Simulation summary

Calculations on Mn$_{8}$NbZr$_{3}$ (Cm, No. 8) with r2SCAN yield a Zr 4d PDOS at E$_{F}$ (states/eV/Zr atom) of 0.79, a Nb 4d PDOS at E$_{F}$ (states/eV/Nb atom) of 0.95 and a Mn 3d PDOS at E$_{F}$ (states/eV/Mn atom) of 0.50.
With r2SCAN, we obtain for Ga$_{2}$Zn$_{3}$Cu$_{4}$ (R-3m, No. 166) a Cu 3d PDOS at E$_{F}$ (states/eV/Cu atom) of 0.072, a Zn 3d PDOS at E$_{F}$ (states/eV/Zn atom) of 0.007, a Ga 4s PDOS at E$_{F}$ (states/eV/Ga atom) of 0.064 and a Ga 4p PDOS at E$_{F}$ (states/eV/Ga atom) of 0.35.
With r2SCAN, we obtain for Zn$_{6}$NbZr$_{2}$ (P6/mmm, No. 191) a Zr 4d PDOS at E$_{F}$ (states/eV/Zr atom) of 1.79, a Nb 4d PDOS at E$_{F}$ (states/eV/Nb atom) of 1.34 and a Zn 3d PDOS at E$_{F}$ (states/eV/Zn atom) of 0.024.
With r2SCAN, we obtain for SnInCa$_{4}$N$_{2}$ (Amm2, No. 38) a Ca 3d PDOS at E$_{F}$ (states/eV/Ca atom) of 0.083, an In 5s PDOS at E$_{F}$ (states/eV/In atom) of 0.063, an In 5p PDOS at E$_{F}$ (states/eV/In atom) of 0.33, a Sn 5s PDOS at E$_{F}$ (states/eV/Sn atom) of 0.029, a Sn 5p PDOS at E$_{F}$ (states/eV/Sn atom) of 0.52 and a N 2p PDOS at E$_{F}$ (states/eV/N atom) of 0.12.